TiAuP in Pnma / r2SCAN+rVV10 / total spin moment: 0.00 μB per formula unit
gallium vanadate in P-1 / hybrid DFT (HSE06) / net moment per formula unit: 0.00 μB
PdIr2F9 in P321 / DFT (r2SCAN) / magnetic moment: 3.0 μB/formula unit
zinc azide in C2 / r2SCAN+rVV10 / total magnetic moment: 0.00 μB/formula unit
Nb4Si3 in I-43d / DFT (r2SCAN) / net magnetic moment: 0.00 μB per formula unit
RbOs2O6 beta-pyrochlore / DFT (LDA) / total magnetic moment per formula unit: 0.00 μB
CrAu2 in Fmmm / PBEsol+SOC / net moment: 0.00 μB/formula unit
Ba2Y6Mg7 in I4/mmm / DFT (r2SCAN) / total magnetic moment: 1.54 μB/formula unit
Ba2VO4 in P21/c / r2SCAN+U (remark: the magnetic order is undecided) / total magnetic moment: 1.00 μB/formula unit
ScCo2Hf in Fm-3m / v2-sregTM / total magnetic moment per formula unit: 1.15 μB
FeRh4Al3 in P4/mmm / DFT (r2SCAN) / net moment: 0.00 μB/formula unit
C1b MnPtSb / DFT (r2SCAN) / magnetic moment per formula unit: 4.16 μB